Mg₂ZrTi₃O₁₀ (Cm) by PBEsol → Hill shear modulus 68.36 GPa, Hill-averaged Young's modulus 180.1 GPa, highest zone-center phonon frequency of the computed cell 762.7 cm⁻¹, mixing energy relative to MgTi₂O₅ and MgZr₂O₅ in the Cmcm structure 15.24 meV atom⁻¹, VRH Poisson's ratio 0.317, longitudinal wave speed cL in a polycrystal 8.096 km/s
stannite-type Cu₂CdSnSe₄, +3% uniaxial strain along [001] by PBEsol → frequency of the lowest Γ-point optical mode (negative values denote imaginary frequencies) 47.82 cm⁻¹
Ag7Zn5 (C2/m) by r2SCAN → volume-normalized absorption cross section of a small nanosphere in water (400–700 nm) 17 μm²/μm³, volume-normalized absorption cross section of a small nanosphere in water (700–1350 nm) 1.4 μm²/μm³
m-ZrO₂, N-La pair (N_O–La_Zr) by HSE06 → (3+/+) charge transition level above the VBM 1.62 eV, (3+/+) charge transition level below the CBM 3.59 eV, (+/0) charge transition level above the VBM 2.04 eV, (+/0) charge transition level below the CBM 3.17 eV, (0/2−) charge transition level above the VBM 2.29 eV, (0/2−) charge transition level below the CBM 2.92 eV
K₂PmErTe₄ (P2/m) by r2SCAN+rVV10 shifted to the HSE06 gap (remark: 4f levels left out) → theoretical absorption onset energy minus bandgap 0.83 eV, direct absorption edge (α = 10 μm⁻¹) 2.85 eV, α_direct at λ = 589 nm 0.13 per μm, ideal PCE at 0.5 μm absorber thickness (direct transitions only) 9.3 %
La₄B₂N₅ (C2/m) by r2SCAN → shear modulus μ 73.7 GPa, Young's modulus (Y) 188 GPa, Poisson ratio 0.27, D_calc 6.53 g/cc, bulk modulus under hydrostatic loading 137 GPa, universal elastic anisotropy index 0.25
(001)-oriented Sr₂MgTeO₆ surface (C2/m), top layer a half-occupied layer of Mg, then O by r2SCAN → out-of-plane displacement of outer magnesium atoms (positive away from the slab centre) -0.50 Å
ZrFe₄P₂ (P4₂/mnm), dilute Mn dopant by r2SCAN (remark: it replaces Fe) → E_sol at the solubility limit 0.51 eV, volume change -0.5 Å³ per solute atom, μ_solute -2.7 μB
AcMg₂VN₄ (Pmn2₁) by r2SCAN → dNN(V–N) 1.80 Å, dNN(Mg–N) 2.07 Å, dNN(Ac–N) 2.48 Å
NaCa₂OsO₆ (P2₁) by r2SCAN → E_form -2.2 eV per atom
ThAg5 (F-43m) by r2SCAN → wavelength at the reflectance minimum 550 nm, reflectivity at the bottom of the spectral dip 56 %
Ca₂YC₆ (C2/m) by r2SCAN → mean atomic volume 15 Å3/atom